Simulation summary

r2SCAN predicts that cubic Ta₃HfP₄ (No. 221) has a volume of the conventional unit cell (Z = 1) of 131.6 Å³.
r2SCAN gives Sr3MnO4 (Pca21) a volume of the conventional unit cell (Z = 4) of 514.9 Å³.
r2SCAN predicts that tetragonal Nb₈Ta (No. 139) has a volume of the conventional unit cell (18 atoms) of 324.3 Å³ and a volume per atom of 18.01 Å³.
r2SCAN+rVV10 predicts that Ba3AlSb3 (Cmce) has a volume of the conventional unit cell (Z = 8) of 2156 Å³.
r2SCAN gives orthorhombic Ga₃AlN₄ (No. 38) a volume of the conventional unit cell of 186.0 Å³ and a number of formula units Z of 2.
r2SCAN+U gives trigonal MnBi₂O₆ (No. 149) a volume of the conventional unit cell of 119.6 Å³ and a number of atoms in the cell of 9.
LDA predicts that tetragonal InCr₄ (No. 87) (remark: not the ground state; doubtful) has a volume of the conventional unit cell (Z = 2) of 124.5 Å³ and a volume per atom of 12.45 Å³.
HSE06+D3(BJ) gives monoclinic NbTa₂TiS₈ (No. 10) a volume of the conventional unit cell of 214.4 Å³ and a number of formula units Z of 1.
r2SCAN gives orthorhombic AuLa (No. 62) a volume of the conventional unit cell of 220.9 Å³, a number of formula units Z of 4 and a volume per atom of 27.61 Å³.
HSE06 gives RbKMnF6 (F-43m) a volume of the conventional unit cell of 609.4 Å³, a number of atoms in the cell of 36 and a volume per atom of 16.93 Å³.
GFN1-xTB (tight binding) gives Ge3Sn (P-3m1) a volume of the conventional unit cell of 210.6 Å³, a number of formula units Z of 2 and a volume per atom of 26.32 Å³.
PBE+U predicts that tetragonal Ir₄GdC₄ (No. 86) has a volume of the conventional unit cell (18 atoms) of 231.3 Å³.